Calculated properties

| Compound | Space group | Method | Result |
|---|---|---|---|
| Cu3CoO4 | Pmma | r²SCAN+U | unit-cell volume 163.5 Å³; number of formula units Z 2 |
| tetragonal NaAgAl₂Se₄ | No. 82 | r2SCAN | unit cell volume (16 atoms) 407.5 Å³ |
| triclinic CuHg₂GaTeS₃ | No. 1 | r²SCAN+SOC | conventional cell volume (8 atoms) 191.5 Å³ |
| cubic SrAlF₆ | No. 225 | HSE06 | unit-cell volume 597.5 Å³; number of atoms in the cell 32; volume per atom 18.67 Å³ |
| orthorhombic W₂MoN₃ | No. 38 | r2SCAN | unit cell volume 122.6 Å³; number of atoms in the cell 12 |
| trigonal CsZnSbCl₆ | No. 149 | PET-OMat-S (machine-learned potential) | cell volume V (Z = 1) 312.2 Å³ |
| Nb3Sb2 | R-3m | r2SCAN | unit cell volume (hexagonal axes) 642.1 Å³; number of atoms in the cell 30 |
| cubic LiPtCdGa | No. 216 | PET-OMAD-S (machine-learned potential) | volume of the conventional unit cell (16 atoms) 247.0 Å³ |
| orthorhombic In₂AsSb | No. 31 | PBE | unit cell volume 263.6 Å³; number of formula units Z 2 |
| triclinic C₇H₁₆AgB₁₁N₄ | No. 2 | r²SCAN+rVV10 | unit-cell volume 771.4 Å³; number of formula units Z 2 |
| rhombohedral SnSi₉ | No. 160 | PBE | volume of the unit cell (hexagonal axes) 652.7 Å³; number of formula units Z 3 |
| orthorhombic Au₂In₂Bi | No. 36 | r2SCAN | volume of the unit cell (Z = 4) 477.5 Å³ |
| orthorhombic SrSnS₃ | No. 62 | HSE06+D3 | cell volume V 432.6 Å³; number of atoms in the cell 20 |
| orthorhombic CuNi | No. 51 | EAM (force field) | unit cell volume 46.12 Å³; number of formula units Z 2 |
| SrCu4Bi | F-43m | r2SCAN | cell volume V 425.5 Å³; number of formula units Z 4 |
| cubic AuCuSi | No. 216 | r2SCAN | unit-cell volume (Z = 4) 189.4 Å³; volume per atom 15.78 Å³ |
| orthorhombic Sr₂Rh₃Ir₂B₄ | No. 22 | r2SCAN | conventional cell volume 628.3 Å³; number of formula units Z 4; volume per atom 14.28 Å³ |
| orthorhombic LaTiSi₂ | No. 31 | PBEsol | unit cell volume 153.5 Å³; number of formula units Z 2; volume per atom 19.18 Å³ |
| rhombohedral HgRuAs₂ | No. 160 | PBEsol | conventional cell volume (hexagonal axes, 12 atoms) 278.5 Å³ |
| tetragonal ZnAl₂SnN₄ | No. 121 | r2SCAN | volume of the conventional unit cell (16 atoms) 189.4 Å³ |
| trigonal HfZrTiSe₆ | No. 149 | PBE+D3(BJ) | cell volume V 206.6 Å³; number of formula units Z 1 |
| cubic ordered Sn₀.₅Ge₀.₅O₂ | No. 216 | LAK | volume of the unit cell 596.6 Å³; number of atoms in the cell 24 |
| orthorhombic ScAlTiO₅ | No. 62 | r2SCAN | volume of the unit cell (32 atoms) 365.1 Å³; volume per atom 11.41 Å³ |
| orthorhombic Ba₂GaN | No. 62 | r2SCAN | conventional cell volume 464.0 Å³; number of atoms in the cell 16 |